DFT results

1. ordered Al0.75In0.25Sb (space group P-43m): PET-OMAD-S (machine-learned potential) average linear thermal expansion coefficient at room temperature 8.334 ppm/°C, mean Gruneisen parameter ⟨γ⟩ (300 K) 0.953, C_p(300 K) 46.64 J/(mol K), entropy at 298.15 K 71.34 J/(mol K)
2. TaTi2B6 (space group R-3m): GGA-PBEsol average linear thermal expansion coefficient at room temperature 4.756 ppm/°C, mean Gruneisen parameter ⟨γ⟩ (300 K) 1.382, C_p(300 K) 137.25 J/(mol K), entropy at 298.15 K 97.65 J/(mol K)
3. rock-salt KH: GGA-PBEsol (remark: doubtful) average linear thermal expansion coefficient at room temperature 36.35 ppm/°C, mean Gruneisen parameter ⟨γ⟩ (300 K) 1.136, C_p(300 K) 39.18 J/(mol K), entropy at 298.15 K 50.46 J/(mol K) [experimental value: linear thermal expansion coefficient 36 10⁻⁶/K (300 to 673 K), heat capacity 38 J/(mol K) (298 K)]
4. B2 RhAl: GGA-PBEsol average linear thermal expansion coefficient at room temperature 8.582 ppm/°C, mean Gruneisen parameter ⟨γ⟩ (300 K) 1.942, C_p(300 K) 45.40 J/(mol K), entropy at 298.15 K 50.10 J/(mol K)
5. rutile-type SiO2: GGA-PBEsol average linear thermal expansion coefficient at room temperature 4.313 ppm/°C, mean Gruneisen parameter ⟨γ⟩ (300 K) 1.242, C_p(300 K) 42.51 J/(mol K), entropy at 298.15 K 24.939 J/(mol K) [experimental value: linear thermal expansion coefficient 7.8 10⁻⁶/K (stishovite, along a, 300 K), Grüneisen parameter 1.2 (stishovite), heat capacity 42.3 J/(mol K) (stishovite), standard entropy 6.13 cal/(mol K) (stishovite, 298 K)]
6. Zn4SeO3 (space group P-43m): PET-OMAD-S (machine-learned potential) average linear thermal expansion coefficient at room temperature 4.494 ppm/°C, mean Gruneisen parameter ⟨γ⟩ (300 K) 0.599, C_p(300 K) 172.80 J/(mol K), entropy at 298.15 K 216.40 J/(mol K)
7. ordered Na0.5Li1.5S (space group Pn-3m): PET-OMAD-S (machine-learned potential) average linear thermal expansion coefficient at room temperature 22.69 ppm/°C, mean Gruneisen parameter ⟨γ⟩ (300 K) 1.227, C_p(300 K) 68.13 J/(mol K), entropy at 298.15 K 75.54 J/(mol K)
8. Hf (space group Fm-3m): PET-OMAD-S (machine-learned potential) average linear thermal expansion coefficient at room temperature 2.161 ppm/°C, mean Gruneisen parameter ⟨γ⟩ (300 K) 0.377, C_p(300 K) 24.67 J/(mol K), entropy at 298.15 K 51.12 J/(mol K) [experimental value: Hf (P63/mmc): linear thermal expansion coefficient 6 10⁻⁶/K (97.0 wt% Hf), Grüneisen parameter 0.98; Hf (hcp, P63/mmc): standard entropy 43.56 J/(mol K) (298.15 K); Hf (α, hcp, P63/mmc): heat capacity 26.1 J/(mol K) (298 to 373 K)]